Compound, Space group, Theory, Remark, Result
NaCrF4, P21/c, r2SCAN+U, -, conduction-band density-of-states effective mass 7.4 m0; effective density of states in the conduction band at 300 K 5.1e+20 cm⁻³; energy distance to the next-lowest conduction band with the same spin orientation 0.01 eV; hole eff. mass 22 m0; effective hole mass for density of states calculations 19 m0; effective valence band density of states (300 K) 2.1e+21 cm⁻³
Ag3 Ga1 Zn4, #123, DFT (r2SCAN), -, bare Drude plasma energy 8.64 eV; lowest principal unscreened plasma frequency 8.30 eV; lowest plasmon energy 10.65 eV; localized surface plasmon resonance quality factor −ε_1/ε_2 at 633 nm 1.9; α_s (opaque sample) 15 %; T_vis of a 10 nm film 19 %
Ga1 Nb2 Sb3, #115, DFT (r2SCAN), -, absorptive part ε_2 of the interband dielectric function averaged from 800 to 2500 nm 16
Ag1 Au1 Se4 Sn2, #42, r2SCAN+rVV10, -, V_zz(Ag) -6.03 ×10²¹ V/m²; η of the EFG at Ag 0.28; V_zz(Sn) -5.14 ×10²¹ V/m²; η of the EFG at Sn 0.93
Br6 Cr1 K1 Mg1, #163, r2SCAN+U+rVV10, -, ab-plane effective electron mass 12 m0
Cl12 Np1 Tl6, #2, r2SCAN+U, -, number of electrons in occupied 3p states per Cl atom 5.4; centre of gravity of the occupied Cl 3p states with respect to the top of the valence band -2.06 eV
LaOI/MoTe2 heterobilayer, -, HSE06 with r2SCAN's spin-orbit shift, -, theoretical band gap of the bottom layer 1.37 eV; theoretical band gap of the top layer 4.50 eV
La1 O4 Sb1, #14, DFT (r2SCAN), -, V_zz(La) 10.5 ×10²¹ V/m²; η of the EFG at La 0.86; size of the La NMR quadrupolar coupling C_Q 52.3 MHz; highest-frequency La NQR line 10.3 MHz; V_zz(Sb) 3.67 ×10²¹ V/m²; η of the EFG at Sb 0.82
a-Al26.4Zr7.2Hf4.2O62.3, -, r2SCAN with HSE06's shift, a learned potential made the glass, theoretical E_g (Tauc) 5.592 eV; refractive index n at λ = 633 nm 1.851
C4H4Mo2N2O6, #61, r2SCAN+rVV10, -, number of electrons in occupied 4d states per Mo atom 3.4; centre of gravity of the occupied Mo 4d states with respect to the top of the valence band -4.35 eV; number of electrons in occupied 2p states per C atom 2.7; centre of gravity of the occupied C 2p states with respect to the top of the valence band -5.19 eV; number of electrons in occupied 2p states per O atom 4.7; centre of gravity of the occupied O 2p states with respect to the top of the valence band -2.68 eV
KTlAg2I4, I222, r2SCAN+rVV10, -, enthalpy of formation -0.68 eV atom⁻¹
Ag4 Al2 Zn5, #10, DFT (r2SCAN), -, imaginary dielectric function ε_2 (interband only) at 0.5 eV 104; imaginary dielectric function ε_2 (interband only) at 0.75 eV 86; imaginary dielectric function ε_2 (interband only) at 1 eV 55; imaginary dielectric function ε_2 (interband only) at 1.25 eV 42; imaginary dielectric function ε_2 (interband only) at 1.5 eV 38; imaginary dielectric function ε_2 (interband only) at 2 eV 25